We ran Boltzmann equation in r²SCAN+rVV10 on CaNpO₄ (calcium neptunium oxide) (C2/m) (remark: without scattering by spins) and found that its ratio of the best direction's lattice thermal conductivity to the worst's at 300 K by the Boltzmann equation in r2SCAN is 1.64, its lattice thermal conductivity in its worst direction at 300 K by the Boltzmann equation in r2SCAN is 8.06 W/(m K) and its mean lattice thermal conductivity in r2SCAN with dispersion forces at 300 K is 9.91 W/(m K).
We ran Boltzmann equation in r²SCAN on LiCu₂PS₄ (I4̄2m) and found that its ratio of the best direction's lattice thermal conductivity to the worst's at 300 K by the Boltzmann equation in r2SCAN is 1.12, its lattice thermal conductivity in its worst direction at 300 K by the Boltzmann equation in r2SCAN is 4.79 W/(m K), its mean width of the phonons, as a share of their frequency, in r2SCAN at 300 K is 3.6 % and its mean lattice thermal conductivity at 300 K by the Boltzmann equation in r2SCAN is 4.98 W/(m K).